Simulation summary

When FeSc(BO₃)₂ (space group R-3) (temperature: 300, grain: 20) is calculated with r2SCAN+U (remark: without scattering by spins), the lattice thermal conductivity in its best direction at 300 K by the Boltzmann equation in r2SCAN+U is 16.37 W/(m K), the mean lattice thermal conductivity with one isotope of each element at 300 K by the Boltzmann equation in r2SCAN+U is 15.71 W/(m K), the lattice thermal conductivity along a at 300 K by the Boltzmann equation in r2SCAN+U is 16.37 W/(m K), the lattice thermal conductivity along b at 300 K by the Boltzmann equation in r2SCAN+U is 16.37 W/(m K) and the lattice thermal conductivity along c at 300 K by the Boltzmann equation in r2SCAN+U is 13.85 W/(m K). When CuMnPt₂O₆ (space group Cmmm) (temperature: 300) is calculated with r2SCAN+U (remark: without scattering by spins), the lattice thermal conductivity in its best direction at 300 K by the Boltzmann equation in r2SCAN+U is 32.65 W/(m K), the mean lattice thermal conductivity with one isotope of each element at 300 K by the Boltzmann equation in r2SCAN+U is 23.12 W/(m K), the lattice thermal conductivity along a at 300 K by the Boltzmann equation in r2SCAN+U is 21.12 W/(m K), the lattice thermal conductivity along b at 300 K by the Boltzmann equation in r2SCAN+U is 14.91 W/(m K) and the lattice thermal conductivity along c at 300 K by the Boltzmann equation in r2SCAN+U is 32.65 W/(m K).